DFT results

| Crystal | Symmetry | System | Functional | Remark | (0/1-) level relative to the valence band maximum [eV] | (0/1-) level's depth below the conduction band minimum [eV] |
|---|---|---|---|---|---|---|
| SiSeS | Cmmm | aluminum atom occupying a silicon lattice site | r2SCAN+rVV10 with HSE06 band edges | further charges may be stable | 1.09 | 1.95 |